Calculated properties

Tl3Sc3PaS8 (#166) by r²SCAN+rVV10 → EFG V_zz (Tl) -7.72 ×10²¹ V/m², (V_xx − V_yy)/V_zz at the Tl site 0.37, EFG V_zz (Sc) 0.47 ×10²¹ V/m², (V_xx − V_yy)/V_zz at the Sc site 0.81, abs(C_Q) for Sc 2.48 MHz, highest Sc NQR frequency 0.495 MHz
YPTe (#62) by DFT-r2SCAN → EFG V_zz (P) -12.1 ×10²¹ V/m², (V_xx − V_yy)/V_zz at the P site 0.60
Na2SrOsO6 (#14) by DFT-r2SCAN → EFG V_zz (Na) -0.88 ×10²¹ V/m², (V_xx − V_yy)/V_zz at the Na site 0.59, abs(C_Q) for Na 2.21 MHz, highest Na NQR frequency 1.17 MHz, EFG V_zz (Sr) -6.57 ×10²¹ V/m², (V_xx − V_yy)/V_zz at the Sr site 0.67
Ba5Sn2Bi5 (C2/m) by r²SCAN+rVV10 → EFG V_zz (Sn) -19.6 ×10²¹ V/m², (V_xx − V_yy)/V_zz at the Sn site 0.28
NaAlSi3O8 (Pc) by DFT-r2SCAN → EFG V_zz (Na) 1.90 ×10²¹ V/m², (V_xx − V_yy)/V_zz at the Na site 0.96, abs(C_Q) for Na 4.77 MHz, highest Na NQR frequency 2.73 MHz, EFG V_zz (Al) 0.27 ×10²¹ V/m², (V_xx − V_yy)/V_zz at the Al site 0.58
CaSbO2I (#63) by DFT-r2SCAN → EFG V_zz (Ca) 2.16 ×10²¹ V/m², (V_xx − V_yy)/V_zz at the Ca site 0.27, abs(C_Q) for Ca 2.13 MHz, highest Ca NQR frequency 0.454 MHz, EFG V_zz (Sb) -24.3 ×10²¹ V/m², (V_xx − V_yy)/V_zz at the Sb site 0.18
Ca3Pd9B2Bi (#164) by DFT-r2SCAN → EFG V_zz (B) -0.06 ×10²¹ V/m², (V_xx − V_yy)/V_zz at the B site 0.00, abs(C_Q) for B 0.061 MHz, highest B NQR frequency 0.031 MHz, EFG V_zz (Bi) -11.7 ×10²¹ V/m², (V_xx − V_yy)/V_zz at the Bi site 0.00
Ca2Pd6BAs (Pmmn) by DFT-r2SCAN → EFG V_zz (Ca) 0.30 ×10²¹ V/m², (V_xx − V_yy)/V_zz at the Ca site 0.28, abs(C_Q) for Ca 0.297 MHz, highest Ca NQR frequency 0.063 MHz, EFG V_zz (B) 0.28 ×10²¹ V/m², (V_xx − V_yy)/V_zz at the B site 0.17